{"formula": "Ba2ZnTaO6", "sg": "Fm-3m", "xc": "r²SCAN", "Zn magnetic moment [Bohr magnetons]": 0.08, "O magnetic moment [Bohr magnetons]": 0.16}
{"formula": "lithium thallium ruthenium oxide LiTlRu2O8", "sg": "#148", "xc": "r²SCAN", "Ru magnetic moment [Bohr magnetons]": 0.39}
{"formula": "NaPb2MnCl8", "sg": "P2/m", "xc": "r²SCAN+U+rVV10", "Pb magnetic moment [Bohr magnetons]": -0.04, "Mn magnetic moment [Bohr magnetons]": 4.19}
{"formula": "Mn2PuSe4", "sg": "Cmcm", "xc": "r²SCAN", "Mn magnetic moment [Bohr magnetons]": 4.20, "Pu magnetic moment [Bohr magnetons]": 4.83}
{"formula": "cesium neptunium fluoride CsNp2F8", "sg": "#12", "xc": "r²SCAN", "Np magnetic moment [Bohr magnetons]": 3.07}
{"formula": "Li4Co3Fe(PO4)4", "sg": "#6", "xc": "r²SCAN+U", "Fe magnetic moment [Bohr magnetons]": 3.45}
{"formula": "barium manganese selenide BaMn4Se8", "sg": "#166", "xc": "r²SCAN+rVV10", "Ba magnetic moment [Bohr magnetons]": 0.03}
{"formula": "intermetallic VCo2Pt", "sg": "#123", "xc": "r²SCAN", "V magnetic moment [Bohr magnetons]": -1.58, "Co magnetic moment [Bohr magnetons]": 1.45, "Pt magnetic moment [Bohr magnetons]": 0.03}
{"formula": "cesium zinc fluoride Cs3ZnF6", "sg": "#12", "xc": "r²SCAN", "Zn magnetic moment [Bohr magnetons]": 0.26}
{"formula": "intermetallic SrNiZn2Ga", "sg": "#123", "xc": "r²SCAN", "Ni magnetic moment [Bohr magnetons]": 0.07}
{"formula": "nickel iridium fluoride NiIrF6", "sg": "#163", "xc": "r²SCAN", "Ni magnetic moment [Bohr magnetons]": 1.73, "Ir magnetic moment [Bohr magnetons]": 0.53, "F magnetic moment [Bohr magnetons]": 0.07}
{"formula": "AgNiTe2", "sg": "R-3m", "xc": "r²SCAN", "Ni magnetic moment [Bohr magnetons]": 0.49}
{"formula": "potassium sodium titanium fluoride KNa2TiF6", "sg": "#1", "xc": "r²SCAN+U", "Ti magnetic moment [Bohr magnetons]": 0.72}
{"formula": "intermetallic Ca2RuAl3", "sg": "#166", "xc": "r²SCAN", "Ru magnetic moment [Bohr magnetons]": 0.42}
{"formula": "α-KMo2O2(PO4)(P2O7)", "xc": "r²SCAN+U", "Mo magnetic moment [Bohr magnetons]": 0.43}
{"formula": "BaCu(SeO3)2", "sg": "Pmn21", "xc": "r²SCAN+U", "Cu magnetic moment [Bohr magnetons]": 0.71}